Simulation summary

When orthorhombic Sr<sub>2</sub>PdCuGa<sub>4</sub>(100) surface (Amm2) (outermost layer Ga, subsurface SrCu and, on the other side, outermost layer Ga, subsurface SrPd) is calculated with r2SCAN, the surface energy γ̄ (mean of top and bottom surfaces) is 0.97 J m-2 and the average of the principal surface stresses (mean of both faces, tension positive) is -0.3 N/m.

When Cu3Au-type VIr<sub>3</sub>(110) surface (outermost layer VIr, subsurface 2 Ir and, on the other side, outermost layer 2 Ir, subsurface VIr) is calculated with r2SCAN, the surface energy γ̄ (mean of top and bottom surfaces) is 3.27 J m-2 and the average of the principal surface stresses (mean of both faces, tension positive) is 2.3 N/m.

When rhombohedral Sc<sub>2</sub>SeS(10-11) surface (R3m) (outermost layer Se, subsurface Sc and, on the other side, outermost layer S, subsurface Sc) is calculated with r2SCAN, the surface energy γ̄ (mean of top and bottom surfaces) is 1.06 J m-2 and the average of the principal surface stresses (mean of both faces, tension positive) is 0.6 N/m.

We ran r2SCAN on the (101) surface of BaYCo2O5 (Pmma) (ending in half a plane of O over O and O) and found that its surface energy γ̄ (mean of top and bottom surfaces) is 0.89 J m-2 and its average of the principal surface stresses (mean of both faces, tension positive) is 1.3 N/m.

When the (10-10) surface of MgZnS2 (P3m1) (ending in MgS over ZnS and, on the other side, ending in ZnS over MgS) is calculated with r2SCAN, the surface energy γ̄ (mean of top and bottom surfaces) is 0.54 J m-2, the energy of occupied surface states above the valence band maximum is 0.25 eV and the average of the principal surface stresses (mean of both faces, tension positive) is 0.1 N/m.

We ran r2SCAN on monoclinic Sc<sub>5</sub>Se<sub>7</sub>(001) surface (C2/m) (outermost layer Se, subsurface Sc and, on the other side, outermost layer Sc, subsurface Se) and found that its surface energy γ̄ (mean of top and bottom surfaces) is 0.41 J m-2 and its average of the principal surface stresses (mean of both faces, tension positive) is -0.9 N/m.

We ran r2SCAN on orthorhombic Sc<sub>3</sub>Fe<sub>2</sub>Si<sub>3</sub>(001) surface (Cmcm) (outermost layer Sc, subsurface Fe and, on the other side, outermost layer ScSi, subsurface Sc) and found that its surface energy γ̄ (mean of top and bottom surfaces) is 1.66 J m-2 and its average of the principal surface stresses (mean of both faces, tension positive) is 0.8 N/m.

We ran r²SCAN+rVV10 on monoclinic CuAlTe<sub>2</sub>(001) surface (Pm) (outermost layer Te, subsurface CuAl) and found that its surface energy γ̄ (mean of top and bottom surfaces) is 0.15 J m-2, its cleavage energy per unit area is 18.7 meV/Å² and its average of the principal surface stresses (mean of both faces, tension positive) is 0.0 N/m.

We ran r²SCAN+rVV10 on trigonal CdZnTe<sub>2</sub>(10-10) surface (P3m1) (outermost layer CdTe, subsurface ZnTe and, on the other side, outermost layer ZnTe, subsurface CdTe) and found that its surface energy γ̄ (mean of top and bottom surfaces) is 0.33 J m-2 and its average of the principal surface stresses (mean of both faces, tension positive) is 0.3 N/m.

We ran r2SCAN on cubic Mn(211) surface (I-43m) (outermost layer 6 Mn, subsurface 2 Mn and, on the other side, outermost layer Mn, subsurface 3 Mn) and found that its surface energy γ̄ (mean of top and bottom surfaces) is 1.58 J m-2 and its average of the principal surface stresses (mean of both faces, tension positive) is 1.5 N/m.

When Th3P4-type Ce<sub>3</sub>S<sub>4</sub>(110) surface (outermost layer Ce, subsurface S and, on the other side, outermost layer S, subsurface Ce) is calculated with r2SCAN, the surface energy γ̄ (mean of top and bottom surfaces) is 0.84 J m-2 and the average of the principal surface stresses (mean of both faces, tension positive) is 0.1 N/m.

When antiperovskite Mn<sub>3</sub>IrN(111) surface (Pm-3m) (outermost layer a half-occupied layer of N, subsurface Mn<sub>3</sub>Ir) is calculated with r2SCAN, the surface energy γ̄ (mean of top and bottom surfaces) is 2.05 J m-2 and the average of the principal surface stresses (mean of both faces, tension positive) is 0.9 N/m.